Calculated properties

r²SCAN + spin-orbit coupling run on H7 Na5 O18 Se4 in P-1, holes (remark: The holes are so heavy that they may hop rather than move in bands, which the calculation assumes) finished: Seebeck coefficient (1e+18 cm⁻³ doping, 300 K) = 782 μV K⁻¹, Seebeck coefficient (1e+19 cm⁻³ doping, 300 K) = 583 μV K⁻¹, Seebeck coefficient (1e+20 cm⁻³ doping, 300 K) = 384 μV K⁻¹, Seebeck coefficient (1e+21 cm⁻³ doping, 300 K) = 182 μV K⁻¹
r²SCAN+rVV10 run on P42/mnm SnO2(100) on Pnma YScO3(001) finished: work of separation per unit area = 3.00 J/m², closest atomic contact across the interface = 1.98 Å, interfacial dipole energy = 2.56 eV
r2SCAN meta-GGA run on Ru1 Sc2 Y1 in Immm finished: ε″ (interband, 3 eV) = 13, ε″ (interband, 5 eV) = 6.6
PET-OMat-S (machine-learned potential) run on PtNi2Ge3 in P4/mmm finished: elastic stiffness constant C11 = 131.1 GPa, elastic stiffness constant C12 = 126.2 GPa, elastic stiffness constant C13 = 121.3 GPa, elastic stiffness constant C33 = 125.8 GPa, elastic stiffness constant C44 = -8.47 GPa